cubic intermetallic ScMgIrZn in F-43m by r²SCAN => ε_2 at 0.5 eV excluding the intraband (Drude) term 39, ε_2 at 0.75 eV excluding the intraband (Drude) term 37, ε_2 at 1 eV excluding the intraband (Drude) term 19, ε_2 at 1.25 eV excluding the intraband (Drude) term 23, ε_2 at 1.5 eV excluding the intraband (Drude) term 13, ε_2 at 2 eV excluding the intraband (Drude) term 8.2
orthorhombic GaIn5P4Sb2 in C222 by MS2 (remark: doubtful: it includes the strain energy of another functional's geometry) => enthalpy of formation -0.1 eV/atom
tetragonal intermetallic Y2RuPt3Ga4 in P-4m2 by r²SCAN => average QTAIM atomic volume of Y 15.7 Å³, average QTAIM atomic volume of Ru 19.9 Å³, average QTAIM atomic volume of Pt 25.2 Å³, average QTAIM atomic volume of Ga 13.9 Å³
rhombohedral zinc beryllium telluride ZnBeTe2 in R3m by r²SCAN => refractive index for light polarized perpendicular to the c axis 2.701, refractive index n_c (E ∥ c) 2.726
tetragonal silver gallium sulfide, substitutional Si impurity at the Ga site (Si_Ga) by HSE => transition level ε(+1/0) measured from the VBM 2.25 eV, transition level ε(+1/0) measured down from the CBM 0.03 eV
orthorhombic RuTiSb2O8 in Amm2 by SevenNet-0 (machine-learned potential) => enthalpy of formation -1.5 eV/atom
tetragonal Cu3Sr2O4Br2 in I4/mmm by r²SCAN+U => electric field gradient (EFG) V_zz at strontium nuclei -0.132 ×10²¹ V/m², asymmetry parameter of the electric field gradient at Sr 0.08, Sr NQCC (absolute value) 0.976 MHz, highest NQR transition frequency for Sr 0.163 MHz, electric field gradient (EFG) V_zz at oxygen nuclei 7.83 ×10²¹ V/m², asymmetry parameter of the electric field gradient at O 0.72
non-crystalline 93SiO2-7SrO (mol%) by r²SCAN (remark: a learned potential made the glass) => E_form -2.941 eV/atom
monoclinic copper magnesium indium telluride CuMgInTe3 in Cm, substitutional F impurity at the Te site (F_Te), site 2a at 0.84 0 0.6, in the growth that favours it most by r²SCAN+rVV10 with HSE06 band edges => formation energy with the Fermi level at midgap 1.98 eV
hexagonal zinc tungsten nitride ZnWN2 in P63/mmc, W on the Zn site (W_Zn), in equilibrium with the phases into which the crystal would decompose by r²SCAN with HSE06 band edges (remark: further charges may be stable) => formation energy with the Fermi level at midgap 3.09 eV
orthorhombic intermetallic V4WRu3 in Pmmm by r²SCAN (remark: metallic, and in good metals electrons carry most of the heat) => bulk modulus divided by modulus of rigidity 2.35, longitudinal sound velocity v_L 6.24 km s⁻¹, shear wave velocity 3.25 km s⁻¹, average sound velocity 3.64 km s⁻¹, Debye temperature T_D 454 K, κ_L,min 1.2 W m-1 K-1
Hf2MoNi in P4/mmm by r²SCAN => cell volume per atom 17 Å³ per atom